AgPt2S4 [P2/m] by r²SCAN shifted to the HSE06 gap -> long-wavelength limit of the optical refractive index n_∞ 3.48, electronic contribution to the dielectric constant 12.1, refractive index n (λ = 589 nm) 4.65, static electronic birefringence 0.227, Δn at 589 nm 0.762, optical absorption edge at 1 μm⁻¹ (direct transitions only) 1.65 eV
Cd₃InGaO₆ [R3m] by HSE06 hybrid DFT -> calculated largest energy gap near the Fermi level 1.544 eV, calculated energy gap between occupied and unoccupied states 1.544 eV